We ran r²SCAN on tetragonal Co1 Cr1 Ir1 Pd1 Pt1 Zn3 in P4mm, tetragonal and found that its conventional cell volume is 1083 Å³, its number of formula units Z is 10 and its volume per atom is 13.54 Å³.

We ran GGA-PBEsol on tetragonal Ba5 In1 in P4/mmm, tetragonal and found that its conventional cell volume (Z = 1) is 305.1 Å³.